Calculated properties

Within HSE06, cubic K₂SrPbI₆ in Fm3̄m is found to have a unit cell volume (Z = 4) of 2082 Å³ and a volume per atom of 52.04 Å³. Within rVV10, tetragonal SrMnSn in P4/nmm is found to have a volume of the unit cell of 165.0 Å³ and a number of formula units Z of 2. Within r²SCAN+rVV10, orthorhombic TlAsO₂ in Pbcm is found to have a unit cell volume (16 atoms) of 287.2 Å³ and a volume per atom of 17.95 Å³. Al2SnSi2 in Amm2 was studied in r2SCAN, where its conventional cell volume (160 atoms) equals 3190 Å³. Within r²SCAN+D4, pyrite-type OsTe₂ is found to have a unit cell volume (12 atoms) of 264.7 Å³. Cs2ZnI4 in P21/m was studied in r2SCAN, where its unit cell volume (14 atoms) equals 671.8 Å³ and its volume per atom equals 47.99 Å³. Within r2SCAN, tetragonal Nb₂MoB₂ in P4/mbm is found to have a unit cell volume (Z = 2) of 122.2 Å³. monoclinic NdY₃S₆ in P2₁/m was studied in r²SCAN+rVV10, where its unit-cell volume (Z = 2) equals 437.8 Å³. tetragonal Pb₂Ga in I4/mmm was studied in PBE, where its cell volume equals 169.8 Å³, its number of formula units Z equals 2 and its volume per atom equals 28.31 Å³. monoclinic CsRbNa₂Cd₂O₄ in C2 was studied in r2SCAN, where its unit cell volume equals 371.5 Å³, its number of formula units Z equals 2 and its volume per atom equals 18.57 Å³. cubic LiHfIrSn in F4̄3m was studied in PBEsol, where its volume of the conventional unit cell equals 260.4 Å³, its number of atoms in the cell equals 16 and its volume per atom equals 16.27 Å³. Pb4GeTe5 in Immm was studied in HSE06, where its unit cell volume equals 659.9 Å³ and its number of formula units Z equals 2. Within r2SCAN, NaI in Fm-3m is found to have a unit-cell volume (Z = 4) of 267.9 Å³ and a volume per atom of 33.48 Å³. hexagonal MoRh in P6̄m2 was studied in PET-OMat-S (machine-learned potential), where its unit cell volume equals 29.59 Å³ and its number of formula units Z equals 1. Within SevenNet-0 (machine-learned potential), rock-salt InAs in Fm-3m is found to have a unit cell volume of 190.5 Å³ and a number of formula units Z of 4. Within r²SCAN+rVV10, CsAuS2 in P4/mbm is found to have a unit-cell volume of 227.6 Å³ and a number of atoms in the cell of 8. Sr2Bi2O7 in Imma was studied in optB88-vdW, where its volume of the unit cell equals 698.2 Å³ and its number of atoms in the cell equals 44. tetragonal NaZn₂InTe₄ in I4̄2m was studied in HSE06, where its cell volume equals 532.0 Å³ and its number of atoms in the cell equals 16. Within PBEsol, monoclinic InGeI₂Br in Cm is found to have a cell volume (Z = 4) of 683.6 Å³ and a volume per atom of 34.18 Å³. Within PBEsol, InAlP2 in P-4m2 is found to have a volume of the unit cell (4 atoms) of 91.00 Å³. tetragonal MgC₂ in P4₂/mnm was studied in PET-OMat-S (machine-learned potential), where its unit cell volume (6 atoms) equals 77.61 Å³. Within PBEsol, monoclinic HfTiSiGe in P2₁/m is found to have a unit cell volume of 129.4 Å³, a number of formula units Z of 2 and a volume per atom of 16.17 Å³. Within PET-OMat-S (machine-learned potential), cubic Co in Fd3̄m is found to have a unit cell volume (24 atoms) of 273.6 Å³. tetragonal ordered Si₀.₅Sn₀.₅ in I4̄m2 was studied in LDA, where its unit-cell volume (4 atoms) equals 82.27 Å³. CsK4NaIn2NHS5 in P1 was studied in r²SCAN+rVV10, where its volume of the conventional unit cell (15 atoms) equals 402.0 Å³. Within r2SCAN, orthorhombic BeGa₂GeN₄ in C222₁ is found to have a unit cell volume (32 atoms) of 341.8 Å³. Within r2SCAN, La2SbO in P4/nmm is found to have a conventional cell volume of 207.7 Å³, a number of atoms in the cell of 8 and a volume per atom of 25.96 Å³. monoclinic Mg₂InGaAl₂O₈ in Pm was studied in MACE-MPA-0 (machine-learned potential), where its cell volume V equals 153.8 Å³, its number of formula units Z equals 1 and its volume per atom equals 10.99 Å³. orthorhombic Pb₃Zr₂HfO₉ in Amm2 was studied in SevenNet-l3i5 (machine-learned potential), where its unit cell volume equals 450.3 Å³ and its number of atoms in the cell equals 30. Within r2SCAN, tetragonal Zr₂Ga in I4/mcm is found to have a cell volume V of 244.1 Å³ and a number of formula units Z of 4. Within PBE, double perovskite NaLa₂TaO₆ is found to have a unit cell volume (Z = 2) of 285.4 Å³. tetragonal CaZnCuGe₂ in I4̄m2 was studied in PBEsol, where its unit cell volume equals 176.2 Å³ and its number of atoms in the cell equals 10.